Within r2SCAN, triclinic BaVSe4 in P-1, no. 2 is found to have a total spin moment of 0.00 μB per formula unit.

tetragonal Pd3Zn4 in I4/mmm, no. 139 was studied in r2SCAN, where its magnetic moment equals 0.00 μB per formula unit.

orthorhombic CaMn2C2 in Fddd, no. 70 was studied in TM (remark: other calculations of this phase find no net moment), where its total magnetic moment equals 1.88 μB per formula unit.

rhombohedral Ru4Pt3 in R-3m, no. 166 was studied in r2SCAN, where its net magnetic moment equals 0.00 μB per formula unit.

triclinic ScIn5GaAl5TeS17 in P1, no. 1 was studied in HSE06, where its total spin moment equals 0.00 μB per formula unit.

Within r²SCAN+U, CeSc3(BO3)4 in R32 is found to have a total spin moment per formula unit of 1.0 μB.

Within r²SCAN+U, monoclinic ScMoO2 in C2/c, no. 15 is found to have a net magnetic moment of 0.00 μB per formula unit.

TiNbMoCo in F-43m was studied in r2SCAN, where its net moment per formula unit equals 0.00 μB.